Computed values

TaAgCo2 [P4/mmm] was studied in GGA-PBEsol, where its density ρ equals 12.89 g cm⁻³, its avg. NN distance rNN equals 2.591 Å, its lattice constant a equals 3.956 Å, its c equals 3.347 Å and its mean distance between the silver site and the 12 closest atoms equals 2.660 Å.
CuB4AsS3 [Pm] was studied in r²SCAN, where its atomic volume equals 14.8 Å3/atom.
PdSb2 [Pa-3, No. 205] was studied in r2SCAN+rVV10, where its density ρ equals 8.48 g cm⁻³, its decomposition energy (negative if stable) equals -55 meV/atom, its crystal binding energy relative to isolated atoms equals 3.70 eV/atom and its density of states at the Fermi energy equals 0.29 per eV per atom. Experimentally, it has a density of 8.625 g/cm³ (pyrite, 298 K).
Within phonons alone in r2SCAN, at 300 K, LiRh2Al [Fm-3m, No. 225] is found to have an electron λ_mfp (300 K, r2SCAN) of 14.2 nm.